Simulation summary

[DFT (PBEsol)] Pt2Pd (#69): unit cell volume (12 atoms) = 178.1 Å³, volume per atom = 14.84 Å³
[PET-MAD-S 1.6 (machine-learned potential)] Sn2Ge3Se3Te2 (#166): volume of the conventional unit cell (hexagonal axes) = 782.9 Å³, number of formula units Z = 3
[SCAN+rVV10] Pt3SSe5 (#146): cell volume V (hexagonal axes) = 564.6 Å³, number of atoms in the cell = 27
[MACE-MPA-0 (machine-learned potential)] CdSc2SnO6 (P-6m2): unit cell volume = 136.4 Å³, number of atoms in the cell = 10
[AM05] ordered Ta1.5Nb1.5C2 (#38): cell volume (20 atoms) = 235.2 Å³, volume per atom = 11.76 Å³
[DFT (PBE)] LaNi4B (#191): conventional cell volume = 158.5 Å³, number of formula units Z = 2
[r2SCAN meta-GGA] In2AlGaP3As (Cm): unit cell volume (16 atoms) = 376.7 Å³
[r²SCAN+rVV10] PbSn3Se4 (Pm): volume of the unit cell = 220.4 Å³, number of formula units Z = 1
[r²SCAN+D3(BJ)] Ga3SeS2 (#8): unit cell volume = 542.7 Å³, number of formula units Z = 4
[rVV10] cobalt orthosilicate (Co2SiO4) (#62): volume of the conventional unit cell = 301.0 Å³, number of atoms in the cell = 28
[r2SCAN meta-GGA] TaNiB (#189): volume of the conventional unit cell = 98.01 Å³, number of formula units Z = 3
[DFT-LDA] InNbO4 (P21212): cell volume V = 143.2 Å³, number of atoms in the cell = 12
[PET-OMAD-S (machine-learned potential)] WC-type MoN (P-6m2): unit cell volume = 19.79 Å³, number of formula units Z = 1
[r2SCAN meta-GGA] ZnZrN2 (#33): cell volume V = 216.8 Å³, number of formula units Z = 4
[DFT (PBE)] ordered CuS0.8Te0.2 (#8): volume of the unit cell = 387.6 Å³, number of atoms in the cell = 20
[rev-vdW-DF2] CdTeMoO6 (P-421m): unit cell volume = 254.5 Å³, number of formula units Z = 2
[r2SCAN meta-GGA] Y8Pt8O27 (#25): unit-cell volume (Z = 1) = 524.6 Å³, volume per atom = 12.20 Å³
[DFT (PBE)] ordered LiBr0.2Cl0.8 (#87): volume of the unit cell = 357.4 Å³, number of atoms in the cell = 20
[r2SCAN meta-GGA] Sc2Cu3Si (#194): unit cell volume (Z = 2) = 176.3 Å³
[r2SCAN meta-GGA] PtPb (#194): unit-cell volume (4 atoms) = 89.72 Å³
[DFT-LDA] tantalum pentoxide (Ta2O5) (#59): unit cell volume (Z = 2) = 186.6 Å³, volume per atom = 13.33 Å³
[r2SCAN meta-GGA] TaW3Mo4Ru4Pt4 (Immm): cell volume (Z = 2) = 479.6 Å³, volume per atom = 14.99 Å³
[r²SCAN+SOC] L12 TaRh3 (Pm-3m): unit-cell volume (4 atoms) = 57.68 Å³
[HSE06 hybrid DFT] NbRh3 (Pm-3m): cell volume V = 56.84 Å³, number of formula units Z = 1